DFT results

At the r²SCAN, from the optical spectrum level, trigonal Li-Sn compound Li13Sn5 [P-3m1, #164] shows a conduction-electron plasma energy of 3.95 eV.
According to DFT (PBEsol), tetragonal PbTiO3 [P4mm] (+2.4% biaxial strain in the (001) plane, other dimensions held) has a calculated Eg (direct) of 2.287 eV.
At the DFT (PBEsol) level, cubic Na5Li3Te4 (sodium lithium telluride) [P-43m, #215] shows a ΔHf of -0.90 eV per atom.
According to r²SCAN+U, Na2NiF5 [P4/m] has a shear modulus G of 13 GPa and an elastic modulus of 34 GPa.
Measurements on CaO (Fm-3m) at ambient pressure find a Young's modulus of 200 GPa (ceramic). Measurements on CaO (NaCl type, Fm-3m) at ambient pressure find a C11 of 223 GPa (single crystal, 298 K) and a C44 of 81 GPa (single crystal, 298 K). Measurements on CaO (lime, Fm-3m) at ambient pressure find a C12 of 60 GPa (single crystal, 298 K). Measurements on CaO (rock salt, Fm-3m) at ambient pressure find a shear modulus of 81 GPa (298 K, Hill average of single-crystal constants, ultrasonic pulse) and a Poisson's ratio of 0.223 (273 K, Hill average of single-crystal constants, ultrasonic pulse). At the PET-OMAD-S (machine-learned potential) level, rock-salt CaO [Fm-3m, #225] (at 4 GPa) shows an isotropic shear modulus μ (Hill approximation) of 82.33 GPa, a VRH-averaged elastic modulus E of 203.2 GPa, an elastic stiffness c11 of 257.7 GPa, an elastic stiffness c12 of 62.11 GPa, an elastic stiffness c44 of 73.39 GPa and a νH of 0.234.
According to r2SCAN meta-GGA, cubic Ag-Hg compound AgHg4 [Im-3m, #229] has a density of 11.05 g/cm3, an energy of cohesion of 0.88 eV per atom and a N(EF) of 0.29 per eV per atom.
According to r2SCAN meta-GGA, orthorhombic LaLuAl2O6 (lanthanum lutetium aluminum oxide) [Pmn2_1, #31] has a density of 7.34 g/cm3, a decomposition energy (negative if stable) of 44 meV per atom and an energy of cohesion of 6.82 eV per atom.
According to DD-r²SCANH with spin-orbit coupling, tetragonal Li3AuO3 (lithium gold oxide) [P4_2/mnm, #136] has a calculated bandgap of 4.62 eV.